Computed values

We ran GGA-PBEsol on face-centered cubic hafnium and found that its cell volume is 86.57 Å³ and its number of atoms in the cell is 4.
We ran r2SCAN+rVV10 on AgIn3As2Se2 (P-4m2) and found that its cell volume is 223.1 Å³ and its number of atoms in the cell is 8.